DFT results

Pu3AcTl2O12 (space group R-3m, No. 166) was studied in DFT (r2SCAN), where its per-axis rms displacement of Tl atoms from equilibrium at 0 K equals 0.048 angstrom, its per-axis rms displacement of Ac atoms from equilibrium at 0 K equals 0.034 angstrom, its per-axis rms displacement of Pu atoms from equilibrium at 0 K equals 0.028 angstrom and its per-axis rms displacement of O atoms from equilibrium at 0 K equals 0.065 angstrom.
Within DFT-LDA, a neutral strontium vacancy defect (5-fold site) in SrSnO3 (strontium tin oxide) (space group C2221, No. 20) (40-atom supercell, elemental reference states) (remark: doubtful: it includes the strain energy of another functional's geometry) is found to have a ΔEf of 9.48 eV.
Within DFT (r2SCAN), SnSrBa (space group Pnma, No. 62) is found to have an electron DOS mass mde of 0.51 m_0, an effective conduction band density of states (300 K) of 9.1e+18 cm⁻³, a ΔE to next CB of 0.20 eV, a hole effective mass mp* of 0.44 m_0, a density of states effective mass of holes of 0.91 m_0 and a valence band effective density of states Nv at room temperature of 2.2e+19 cm⁻³.
PdRb2Cl2F4 (space group I4/mmm, No. 139) was studied in DFT (r2SCAN), where its number of 4p electrons per rubidium atom in filled states equals 6.0, its occupied Rb 4p band center relative to the valence band maximum equals -8.08 eV, its number of 4d electrons per palladium atom in filled states equals 7.8, its occupied Pd 4d band center relative to the valence band maximum equals -3.35 eV, its number of 3p electrons per chlorine atom in filled states equals 5.4 and its occupied Cl 3p band center relative to the valence band maximum equals -1.11 eV.